Simulation summary

AlN, Ni-on-Al substitution by r2SCAN, against HSE06's band edges => defect's donor level, below the conduction-band bottom 4.82 eV, defect's acceptor level, above the valence-band top 2.68 eV, defect's deepest level, from the nearer band edge 2.68 eV
glassy C₀.₉₄Si₀.₀₆ (mass density 3.417 g cm⁻³) by r2SCAN+rVV10 (remark: a learned potential made the glass) => Young's modulus 816.971 GPa, mean coordination 3.967, mean bond length 1.580 Å, formation energy 0.612 eV/atom, pressure 17.721 GPa
Ce₄Si₂O₇S₃ (space group I4₁/amd) by r²SCAN => nearest neighbours (Si–O) 1.62 Å, nearest neighbours (Ce–O) 2.41 Å, nearest neighbours (Ce–S) 2.89 Å
YMo₆Te₈ (space group R-3) by r2SCAN+rVV10 => permittivity at 633 nm (ε1) 17, permittivity at 633 nm (ε2) 12
NbS₂Br₂ (space group P-1), T = 600 K by r2SCAN+rVV10 => lattice thermal conductivity (a) 3.6 W/(m K), lattice thermal conductivity (b) 3.5 W/(m K), lattice thermal conductivity (c) 0.99 W/(m K)
Cu₂MgSiSe₂S₂ (space group Fmm2), N-on-S substitution, under the most favorable growth conditions for the defect by r2SCAN with HSE06 band edges => formation energy with Fermi level at valence band top (charge 0) 3.01 eV, formation energy with Fermi level at valence band top (charge -1) 3.15 eV
AcZnPuO₆ (space group P312) by r2SCAN+U => field gradient Vzz (Zn) 1.01 ×10²¹ V/m², field gradient's asymmetry (Zn) 0.00, quadrupole coupling size (Zn) 2.98 MHz, highest NQR line (Zn) 0.895 MHz, field gradient Vzz (Ac) -25.5 ×10²¹ V/m², field gradient's asymmetry (Ac) 0.00
Cu2InGaTe2Se2 (space group C2), holes by HSE06 + SOC => Seebeck coefficient at 300 K (doping 1e+18 per cm³) 374 μV/K, Seebeck coefficient at 300 K (doping 1e+19 per cm³) 202 μV/K, Seebeck coefficient at 300 K (doping 1e+20 per cm³) 99 μV/K, Seebeck coefficient at 300 K (doping 1e+21 per cm³) 40 μV/K